Simulation summary

B1 CeN was studied in SCAN, where its net moment per formula unit equals 0.69 μB.
Within r2SCAN+rVV10, Cs3IPt [Pm-3m] is found to have a net magnetisation per formula unit of 0.00 μ_B.
Mg3S3Cl4 [Cm] was studied in r2SCAN, where its M_tot equals 0.00 μB per formula unit.
Within r2SCAN, Pt2PbTe [R3m] is found to have a total spin moment of 0.00 μB/formula unit.
Within r2SCAN, B3CaPd6 [P-6m2] is found to have a net moment of 0.00 μB/formula unit.
Ag2Br5Mn [Cm] was studied in r2SCAN+U+rVV10, where its total spin moment equals 0.00 μB per formula unit.
Within r2SCAN, BeH [C2/m] is found to have a magnetic moment per formula unit of 0.00 μB.
Within r2SCAN+rVV10, S4Tm3 [C2/m] (remark: 4f moments left out) is found to have a net moment of 0.00 μB/formula unit.